First-principles data

Crystal	Symmetry	Functional	Result
K₂SrCd₂S₄	C2/m, No. 12	r2SCAN+SOC	unit cell volume (18 atoms) 497.8 Å³
Ba₂CuN₂	I4/mmm, No. 139	GGA-PBEsol	unit cell volume (Z = 2) 205.9 Å³
Cr₂Al₃	P4₁32, No. 213	r²SCAN	unit cell volume 270.1 Å³; number of atoms in the cell 20
TaNbB	Cmcm	r²SCAN	unit cell volume (Z = 4) 164.2 Å³
Zr4B6S	P-6m2	r²SCAN	unit cell volume 126.9 Å³; number of formula units Z 1; volume per atom 11.54 Å³
SrSc2HfO6	R-3	GGA-PBEsol	unit cell volume (hexagonal axes, Z = 3) 445.9 Å³
CsAgIn₂Te₄	P3₁21, No. 152	r2SCAN+rVV10	unit cell volume (Z = 3) 872.2 Å³
MnP-type PtSi	-	GGA-PBE	unit cell volume (Z = 4) 123.4 Å³